Simulation summary

| Compound | Symmetry | Case | Functional | Remark | Result |
|---|---|---|---|---|---|
| Heusler YPd₂Sn | - | (111) surface plane | r²SCAN | - | surface energy 1.25 J/m² |
| MgAu₄Zn₂Ga | R3̄m | - | r²SCAN | - | unscreened plasma energy of free electrons 8.16 eV; least unscreened plasma energy over polarisations 7.98 eV; lowest plasmon 11.30 eV; plasmonic quality −ε1/ε2 at 633 nm 0.92; sunlight absorbed by an opaque piece 20 %; daylight through a 10 nm film 17 % |
| CsCuThTe₃ | Cmcm | (011) surface plane | r²SCAN+rVV10 | - | surface energy 0.44 J/m² |
| FeCo2Pt | P4/mmm | - | SevenNet-l3i5 (machine-learned potential) | - | lowest optical phonon at the zone centre (negative if imaginary) 64.35 cm⁻¹ |
| Ga₈BiAs₇ | F4̄3m | - | r²SCAN with spin–orbit coupling | The undoped crystal's own electrons and holes change the coefficient by 10 μV/K or more up to 10¹⁹ per cm³ at 300 K, up to 10¹⁹ at 600 K and up to 10²⁰ at 900 K, and the second set's often at heavier doping and lower temperature too. Those values, of which some even have their sign reversed, hang on the gap, and on giving electrons and holes the same relaxation time. r2SCAN can close a real gap | undoped Seebeck coefficient with scattering by density of states (300 K) -35 μV/K; undoped Seebeck coefficient with scattering by density of states (600 K) -40 μV/K; undoped Seebeck coefficient with scattering by density of states (900 K) -41 μV/K |
| Rb3PdH5 | P4/mbm | electrons | HSE06 with spin–orbit coupling | - | Seebeck coefficient at 300 K (doping 1e+18 per cm³) -644 μV/K; Seebeck coefficient at 300 K (doping 1e+19 per cm³) -446 μV/K; Seebeck coefficient at 300 K (doping 1e+20 per cm³) -253 μV/K; Seebeck coefficient at 300 K (doping 1e+21 per cm³) -94 μV/K |
| CuBeGaSe3 | Cm | - | r²SCAN with spin–orbit coupling | The undoped crystal's own electrons and holes change the coefficient by 10 μV/K or more up to 10¹⁸ per cm³ at 900 K, and the second set's often at heavier doping and lower temperature too. Those values hang on the gap, and on giving electrons and holes the same relaxation time. r2SCAN usually makes a gap too narrow. HSE06 gives these bands a gap of 1.78 eV | undoped Seebeck coefficient with scattering by density of states (600 K) -819 μV/K; undoped Seebeck coefficient with scattering by density of states (900 K) -540 μV/K |
| Sr₃Sc₄O₉ | R3 | - | r²SCAN | signs depend on the cell's orientation | second-harmonic coefficient (d11) -0.82 pm/V; second-harmonic coefficient (d33) 0.75 pm/V; second-harmonic coefficient (d22) -0.30 pm/V; second-harmonic coefficient (d31) -0.29 pm/V |
| RbLa2Ti2TaO10 | P4mm | - | r²SCAN | - | energy above hull 24 meV/atom; cohesive energy 6.77 eV/atom; density 5.84 g/cm³; formation energy with spin-orbit coupling -3.373 eV/atom |
| Y₂Sb | I4/mmm | - | r²SCAN+rVV10 | - | field gradient Vzz (Sb) 0.76 ×10²¹ V/m²; field gradient's asymmetry (Sb) 0.00; quadrupole coupling size (Sb) 9.98 MHz; highest NQR line (Sb) 2.99 MHz |
| Ti3TlC | Pm-3m | - | r²SCAN | - | formation energy -0.53 eV per atom |
| Co₂Ni | Pnma | - | EAM (force field) | - | volume 11.8 Å³ per atom |
| Mn3F10 | P-1 | - | HSE06 | - | calculated band gap 1.68 eV |
| Tl2NiMn2O6 | R-3 | - | r²SCAN+U+rVV10 | - | electrons per atom (filled shells, Tl 6s) 1.6; band centre from the valence band top (filled shells, Tl 6s) -4.51 eV; electrons per atom (filled shells, Tl 6p) 0.8; band centre from the valence band top (filled shells, Tl 6p) -3.91 eV; electrons per atom (filled shells, Ni 3d) 8.2; band centre from the valence band top (filled shells, Ni 3d) -3.30 eV |
| GdPdSbO₆ | P312 | 121Sb Mössbauer resonance | r²SCAN | - | isomer shift against InSb (Sb) 7.44 mm/s; quadrupole coupling (Sb) -2.23 mm/s; field gradient Vzz (Sb) 5.09 ×10²¹ V/m²; field gradient's asymmetry (Sb) 0.00 |
| La2Sb | I4/mmm | - | r²SCAN+rVV10 | - | shear modulus 31 GPa; Young's modulus 78 GPa |
| Na₂Pd₃In | R3̄m | - | r²SCAN | - | interband ε2 (3 eV) 8.3; interband ε2 (5 eV) 2.9 |
| C30H34 | P-1 | - | r²SCAN+rVV10 | - | formation energy -0.03 eV per atom |
| InSnAsSe | P3m1 | - | r²SCAN+rVV10 | - | energy above hull 67 meV/atom; cohesive energy 3.32 eV/atom; density 5.52 g/cm³; formation energy with spin-orbit coupling -0.351 eV/atom |
| Cd2Br3Cl3 | C2 | at 0.5 GPa | DSH | - | calculated band gap 5.16 eV |
| C₁₂H₁₀BrCuN₆ | P1̄ | - | HSE06 | - | calculated least direct gap 2.44 eV; calculated band gap with spin-orbit coupling 2.43 eV |
| FeGe | C2/m | - | r²SCAN | - | rms displacement at 298 K (Fe, a) 0.079 Å; rms displacement at 298 K (Fe, b) 0.075 Å; rms displacement at 298 K (Fe, c) 0.070 Å; rms displacement at 298 K (Ge, a) 0.083 Å; rms displacement at 298 K (Ge, b) 0.086 Å; rms displacement at 298 K (Ge, c) 0.081 Å |
| InCrS3 | Cmc21 | - | r²SCAN+rVV10 | - | hole mass (along b) 0.40 m_e; hole mass (along c) 1.5 m_e; hole mass (along a) 1.8 m_e |
| Rb₂WBr₆ | Fm3̄m | - | r²SCAN | - | bulk modulus 14 GPa |
| RbBe₂(BO₃)F₂ | R3̄c | p-type carriers | r²SCAN with spin–orbit coupling | - | Seebeck coefficient at 900 K (doping 1e+18 per cm³) 831 μV/K; Seebeck coefficient at 900 K (doping 1e+19 per cm³) 633 μV/K; Seebeck coefficient at 900 K (doping 1e+20 per cm³) 435 μV/K; Seebeck coefficient at 900 K (doping 1e+21 per cm³) 239 μV/K |
| Ba₃P₄O₁₃ | P1̄ | - | r²SCAN | - | bulk modulus 52 GPa |
| FeRh₄Ir₄ | I4/mmm | - | r²SCAN | - | plasma frequency 5.03 eV; rms Fermi velocity 3.48 ×10⁵ m/s; resistivity times mean free path 7.59 ×10⁻¹⁶ Ω m²; lowest plasma frequency 4.73 eV; highest plasma frequency 5.58 eV; resistivity times mean free path along best axis 6.14 ×10⁻¹⁶ Ω m² |
| ScMo2O7F | P2/c | - | r²SCAN with spin–orbit coupling | - | valence spin splitting 0.00 meV; valence spin splitting coefficient α 0.00 eV Å; conduction spin splitting 0.00 meV; conduction spin splitting coefficient α 0.00 eV Å |
| MgSn₃Te₄ | P4/mmm | - | r²SCAN+rVV10 | - | interband ε2 (3 eV) 19; interband ε2 (5 eV) 3.8 |
| Bi₃IrO₇ | P1̄ | neutral V(O) defect, 2i, frac. coords. 0.47 0.36 0.17, μ_O at the O-rich limit | r²SCAN | - | unrelaxed formation energy 2.93 eV; change of net moment 0.1 μB |
| Tl₂CaTe₂ | R3̄m | temperature: 300, mass of: Ca, mass: 173.0 | Boltzmann equation in PET-MAD, on a structure that the potential relaxed and DFT didn't, with Ca's mass set to 173 | - | mean lattice thermal conductivity at 300 K by the Boltzmann equation in a learned potential, with one element's mass changed 1.00 W/(m K); lattice thermal conductivity in its best direction at 300 K by the Boltzmann equation in a learned potential, with one element's mass changed 1.18 W/(m K); lattice thermal conductivity in its worst direction at 300 K by the Boltzmann equation in a learned potential, with one element's mass changed 0.63 W/(m K); ratio of the best direction's lattice thermal conductivity to the worst's at 300 K by the Boltzmann equation in a learned potential, with one element's mass changed 1.88; mean lattice thermal conductivity with one isotope of each element at 300 K by the Boltzmann equation in a learned potential, with one element's mass changed 1.00 W/(m K); mean width of the phonons, as a share of their frequency, at 300 K by the Boltzmann equation in a learned potential, with one element's mass changed 2.70 % |
| Sr₃RuO₆ | P2₁/c | - | r²SCAN | - | plasma frequency 0.43 eV; rms Fermi velocity 0.60 ×10⁵ m/s; resistivity times mean free path 175 ×10⁻¹⁶ Ω m²; lowest plasma frequency 0.37 eV; highest plasma frequency 0.48 eV; resistivity times mean free path along best axis 149 ×10⁻¹⁶ Ω m² |